Computed values

Task: estimate the DFT-r2SCAN result for the (111) surface of half-Heusler VRuSb (F-43m) (ending in V over Ru).
Answer: E_vac − EF 3.86 eV

Measurements on ScB2 (P6/mmm) find a work function of 2.9 eV (Richardson constant 4.6, thermionic emission).
Task: estimate the DFT-r2SCAN result for the (10-10) surface of AlB2-type ScB2 (P6/mmm) (ending in Sc over B).
Answer: E_vac − EF 2.70 eV

Q: What does DFT-PBEsol give for a (101) film of Sc3PdGa2 (about 9 Å thick ({310} on the underlying cubic axes), with In for the outermost Ga)?
A: The E_vac − EF is 3.50 eV.

Q: What does DFT-r2SCAN give for NOZr₄(1 0 1) (I4₁md, tetragonal) (O termination above Zr)?
A: The E_vac − EF is 3.38 eV.

Task: estimate the DFT-r2SCAN result for Er₅NiPb₃(0001) (P6₃/mcm, hexagonal) (Er₃Pb₃ termination above Er₂Ni).
Answer: E_vac − EF 3.89 eV

Task: estimate the DFT-r2SCAN result for GaNiTi(101̄0) (P6̄2m, hexagonal) (Ga termination above Ni).
Answer: E_vac − EF 4.70 eV

Q: What does DFT-PBEsol give for Cr₂Nb₄Si₅(1 0 0) (Ibam, orthorhombic) (non-spin-polarized)?
A: The E_vac − EF is 4.09 eV.

Task: estimate the DFT-HSE06 result for a (110)-oriented slab of PtSc (about 14 Å thick, with palladium in place of the outermost platinum).
Answer: E_vac − EF 3.65 eV